DFT results

* AuAg2Sc (I-4m2): DFT (r2SCAN) nearest neighbours (Ag–Ag) 2.91 Å, nearest neighbours (Sc–Ag) 2.91 Å, nearest neighbours (Sc–Au) 2.91 Å
* TiCoGe (P-62m), +3.6% biaxial strain in the (0001) plane: DFT (r2SCAN) (remark: doubtful) lowest optical phonon at the zone centre (negative if imaginary) 84.13 cm⁻¹
* La3Ir0.75Nb0.25O7 (Cmcm), chemically disordered alloy: hybrid DFT (HSE06) computed band gap 1.75 eV
* InCaP (Pnma): r2SCAN+rVV10 nearest neighbours (In–P) 2.68 Å, nearest neighbours (Ca–P) 2.91 Å
* Cu3N (cuprous nitride) (Pm-3m): HSE06 + SOC undoped conductivity over relaxation time (600 K) 0.0040 ×10¹⁸ per Ω m s, undoped conductivity over relaxation time (900 K) 0.10 ×10¹⁸ per Ω m s
* hcp nickel, sheared by +3% between the [1-100] and [11-20] axes: DFT (r2SCAN) (remark: without LO-TO splitting) highest zone-center phonon frequency 289 cm⁻¹
* MgCa2 (I4/mmm): DFT (r2SCAN) shear modulus 13.5 GPa, Young's modulus 33.8 GPa, Poisson ratio 0.25, density 1.63 g/cm³, hydrostatic bulk modulus 22.9 GPa, universal anisotropy index 2.5
* Sn2ZrSSe5 (P3m1): rVV10 formation energy -0.70 eV per atom
* CeTl2Cl6 (P2_1/c): r2SCAN+rVV10 volume 29.7 Å³ per atom
* BiCd2O2(PO4) (Cmc21): DFT (r2SCAN) computed least direct gap 3.33 eV, computed band gap with spin-orbit coupling 3.15 eV
* Cu2SrO3 (Cmmm), absolute temperature 600 K: DFT (r2SCAN) lattice thermal conductivity 4.0 W/(m K), isotopically pure lattice thermal conductivity 4.0 W/(m K), lattice thermal conductivity in 100 nm grains 3.2 W/(m K), lattice thermal diffusivity 1.3 mm²/s, isochoric heat capacity 2.99 MJ/(m³ K), heat capacity weighted anharmonic linewidth percent of frequency 5.6
* Pd3Mg2Si (R-3m): DFT (r2SCAN) shear modulus 59.3 GPa, Young's modulus 155 GPa, Poisson ratio 0.30, density 6.86 g/cm³, hydrostatic bulk modulus 131 GPa, universal anisotropy index 0.45
* Y3Si6N11 (P4bm): DFT (r2SCAN) percent change of axes for 1 percent of volume (a) 0.32, percent change of axes for 1 percent of volume (c) 0.35
* RhPb2 on top of Ge(100): DFT (r2SCAN) interface energy 0.18 J/m²
* tetragonal AGS: DFT (r2SCAN) rms displacement at 298 K (Ag, c) 0.176 Å, rms displacement at 298 K (Ag, perpendicular to c) 0.162 Å, rms displacement at 298 K (Ga, c) 0.105 Å, rms displacement at 298 K (Ga, perpendicular to c) 0.104 Å, rms displacement at 298 K (S, c) 0.121 Å, rms displacement at 298 K (S, perpendicular to c) 0.108 Å
* Ti2Ba3Se6 (I4/mmm): PBEsol+SOC (remark: doubtful) density of states within about 0.4 eV of the Fermi level 0.706 states/eV per atom, largest spin moment on one atom 0.227 μB
* MoTaC (C2/m): DFT (r2SCAN) plasma frequency 4.53 eV, rms Fermi velocity 5.21 ×10⁵ m/s, resistivity times mean free path 13.8 ×10⁻¹⁶ Ω m², lowest plasma frequency 4.09 eV, highest plasma frequency 5.05 eV, resistivity times mean free path along best axis 11.2 ×10⁻¹⁶ Ω m²
* Cu2PdTe6 (P-31m), (0001) plane strained biaxially by +1.5%: PBEsol+DMFT largest lasting moment of a d shell in the paramagnet 0.029 μB, largest instantaneous moment of a d shell 0.815 μB, mass enhancement of the quasiparticles 1.005
* Ir2Fr3O6 (R-3): DFT (r2SCAN) nearest neighbours (Ir–O) 2.00 Å, nearest neighbours (Fr–O) 3.02 Å
* RhF3 (rhodium trifluoride) (Fd-3m): DFT (r2SCAN) electron Frohlich coupling 1.36, electron polaron binding 95 meV, electron polaron mass 4.1 m_e, hole Frohlich coupling 1.81, hole polaron binding 126 meV, mean longitudinal polar phonon 68 meV
* Rb3GePSe7 (P-1), F on Se's site, site 2i at 0.46 0.08 0.28, in the growth that favours it most: r2SCAN+rVV10 with HSE06 band edges formation energy with Fermi level at valence band top (charge +1) -0.13 eV, formation energy with Fermi level at valence band top (charge 0) 1.07 eV, formation energy with Fermi level at valence band top (charge -1) 3.18 eV
* Rb2Li2SiO4 (P-1): r2SCAN shifted to the HSE06 gap onset of direct absorption at 1 per μm 6.69 eV, computed onset above band gap 0.95 eV, onset of direct absorption at 10 per μm 7.31 eV, direct absorption at 589 nm 0.00 per μm, efficiency of an ideal solar cell 0.5 μm thick by direct absorption 0.0 %
* Ba5SiAt4 (I4/m): r2SCAN+rVV10 unscreened plasma energy of free electrons 2.69 eV, least unscreened plasma energy over polarisations 2.55 eV, lowest plasmon 9.92 eV, sunlight absorbed by an opaque piece 71 %, daylight through a 10 nm film 67 %, width of hyperbolic range 0.00 eV
* Sn2AgPtLa (P4/nmm): DFT (r2SCAN) mean Bader basin volume (La) 23.9 Å³, mean Bader basin volume (Pt) 26.4 Å³, mean Bader basin volume (Ag) 22.6 Å³, mean Bader basin volume (Sn) 22.5 Å³